Computed values

Y3RuAl3Ge2 [P-62m]; r2SCAN meta-GGA; unscreened Drude plasma frequency ħω_p 1.70 eV; lowest unscreened intraband plasma energy over electric-field directions 1.44 eV; lowest plasmon energy 15.37 eV; solar absorptance α_s (opaque) 52 %; luminous transmittance of a 10 nm thick film 24 %; hyperbolic bandwidth 0.00 eV
YMgAl [Imma]; r2SCAN meta-GGA; unscreened Drude plasma frequency ħω_p 4.06 eV; lowest unscreened intraband plasma energy over electric-field directions 3.76 eV; lowest plasmon energy 12.83 eV; −ε′/ε″ (633 nm) 0.16; solar absorptance α_s (opaque) 40 %; luminous transmittance of a 10 nm thick film 24 %
Mg3RuAg2In3 [P-62m]; r2SCAN meta-GGA; unscreened Drude plasma frequency ħω_p 4.40 eV; lowest unscreened intraband plasma energy over electric-field directions 3.65 eV; lowest plasmon energy 11.33 eV; −ε′/ε″ (633 nm) 0.12; solar absorptance α_s (opaque) 35 %; luminous transmittance of a 10 nm thick film 20 %
Ti4PdSi [P4/mcc]; r2SCAN meta-GGA; unscreened Drude plasma frequency ħω_p 2.03 eV; lowest unscreened intraband plasma energy over electric-field directions 1.88 eV; lowest plasmon energy 15.36 eV; −ε′/ε″ (633 nm) 0.12; solar absorptance α_s (opaque) 42 %; luminous transmittance of a 10 nm thick film 26 %
Ni3Al [P63/mmc]; r2SCAN meta-GGA; unscreened Drude plasma frequency ħω_p 2.85 eV; lowest plasmon energy 17.02 eV; −ε′/ε″ (633 nm) 0.55; solar absorptance α_s (opaque) 33 %; luminous transmittance of a 10 nm thick film 23 %; average interband dielectric loss factor ε″ over the 800–2500 nm band 59
MnPtCuGa [F-43m]; r2SCAN meta-GGA; unscreened Drude plasma frequency ħω_p 6.81 eV; lowest plasmon energy 14.71 eV; −ε′/ε″ (633 nm) 0.19; solar absorptance α_s (opaque) 39 %; luminous transmittance of a 10 nm thick film 39 %; average interband dielectric loss factor ε″ over the 800–2500 nm band 12
LaMgCu2Al [I-4m2]; r2SCAN meta-GGA; unscreened Drude plasma frequency ħω_p 4.98 eV; lowest unscreened intraband plasma energy over electric-field directions 4.32 eV; lowest plasmon energy 12.30 eV; −ε′/ε″ (633 nm) 0.42; solar absorptance α_s (opaque) 33 %; luminous transmittance of a 10 nm thick film 30 %
Ba2Pt6GaSn [C2/m]; r2SCAN meta-GGA; unscreened Drude plasma frequency ħω_p 2.91 eV; lowest unscreened intraband plasma energy over electric-field directions 2.18 eV; lowest plasmon energy 11.32 eV; solar absorptance α_s (opaque) 46 %; luminous transmittance of a 10 nm thick film 24 %; hyperbolic bandwidth 0.00 eV